{"compound": "cubic Zn7CdSe8", "space_group": "No. 216", "method": "r2SCAN+rVV10", "total magnetic moment per formula unit [μ_B]": 0.00}